{"formula": "BaSrAu", "sg": "P3m1", "xc": "r²SCAN+rVV10", "E_above_hull [meV per atom]": 51, "cohesive energy (E_coh) [eV per atom]": 3.15, "D(EF) [per eV per atom]": 1.06, "band-structure Sommerfeld coefficient γ_band [mJ/(mol K²)]": 7.50, "D_calc [g/cm3]": 5.20, "spin-orbit-corrected formation energy per atom [eV per atom]": -0.491}
{"formula": "La4Bi2TeSe", "sg": "P2/m", "xc": "r²SCAN+rVV10", "E_above_hull [meV per atom]": 31, "cohesive energy (E_coh) [eV per atom]": 5.07, "D(EF) [per eV per atom]": 0.45, "band-structure Sommerfeld coefficient γ_band [mJ/(mol K²)]": 8.48, "D_calc [g/cm3]": 7.28, "spin-orbit-corrected formation energy per atom [eV per atom]": -1.661}